DFT results

| crystal | space group | functional | remark | harmonic mean of the directional hole effective masses [m0] |
|---|---|---|---|---|
| ScHOSe | P21/m | HSE06 | doubtful | 0.622 |
| HfPtS4 | C2/m | GAM | doubtful | 1.049 |